Calculated properties

[r2SCAN+rVV10 with dielectric-dependent hybrid r2SCAN band edges] F-43m ZnSe(100)/P-4m2 AlInP2(001) [zincblende (100)] heterointerface, lattice match 4 (remark: not checked against measurements): band offset VBM(ZnSe) − VBM(AlInP2) = -0.06 eV, band offset CBM(ZnSe) − CBM(AlInP2) = 0.31 eV
[r2SCAN+rVV10 with dielectric-dependent hybrid r2SCAN band edges] I-42d AgGaTe2(110)/I-42d AgAlTe2(110) heterointerface (remark: not checked against measurements): band offset VBM(AgGaTe2) − VBM(AgAlTe2) = 0.34 eV, band offset CBM(AgGaTe2) − CBM(AgAlTe2) = -0.79 eV
[r2SCAN+rVV10 with HSE06 band edges] C2/m AlNbO4(110)/Pm-3m LaAlO3(110) heterointerface: band offset VBM(AlNbO4) − VBM(LaAlO3) = -0.34 eV, band offset CBM(AlNbO4) − CBM(LaAlO3) = -0.09 eV
[r2SCAN+rVV10 with HSE06 band edges] Fm-3m SrF2(111)/P6_3/mmc MnTe(0001) heterointerface: band offset VBM(SrF2) − VBM(MnTe) = -3.76 eV, band offset CBM(SrF2) − CBM(MnTe) = 4.24 eV
[r2SCAN+rVV10 with HSE06 band edges] P-4m2 AlGaAs2(100) [zincblende (110)]/P-4m2 AlInP2(100) [zincblende (110)] heterointerface (remark: not checked against measurements): band offset VBM(AlGaAs2) − VBM(AlInP2) = 0.45 eV, band offset CBM(AlGaAs2) − CBM(AlInP2) = 0.01 eV
[r2SCAN+rVV10 with HSE06 band edges] P6_3mc ZnO(10-10)/R-3c Ga2O3(01-12) heterointerface, lattice match 2: band offset VBM(ZnO) − VBM(Ga2O3) = 1.26 eV, band offset CBM(ZnO) − CBM(Ga2O3) = -0.851 eV
[r2SCAN+rVV10 with HSE06 band edges] R-3m YOF(0001)/P6_3/mmc TlInS2(0001) heterointerface: band offset VBM(YOF) − VBM(TlInS2) = -3.30 eV, band offset CBM(YOF) − CBM(TlInS2) = 2.58 eV
[r2SCAN+rVV10 with HSE06 band edges] F-43m CuCl(110) on F-43m BP(110): band offset VBM(CuCl) − VBM(BP) = 0.149 eV, band offset CBM(CuCl) − CBM(BP) = 0.563 eV
[r2SCAN+rVV10 with HSE06 band edges] I4/mmm Bi2O2Se(103) on R3m BaTiO3(11-20): band offset VBM(Bi2O2Se) − VBM(BaTiO3) = 1.74 eV, band offset CBM(Bi2O2Se) − CBM(BaTiO3) = -0.974 eV
[r2SCAN+rVV10 with HSE06 band edges] Fm-3m ZrO2(110) on Fm-3m KI(110), fit 4: band offset VBM(ZrO2) − VBM(KI) = -0.656 eV, band offset CBM(ZrO2) − CBM(KI) = -0.372 eV
[r2SCAN+rVV10 with HSE06 band edges] Fm-3m K2SiF6(110)/P4_2/mnm SnO2(100) heterointerface, lattice match 2: band offset VBM(K2SiF6) − VBM(SnO2) = -2.34 eV, band offset CBM(K2SiF6) − CBM(SnO2) = 5.01 eV
[r2SCAN+rVV10 with HSE06 band edges] F-43m BP(110)/Pnnm RuP2(010) heterointerface: band offset VBM(BP) − VBM(RuP2) = 0.32 eV, band offset CBM(BP) − CBM(RuP2) = 1.22 eV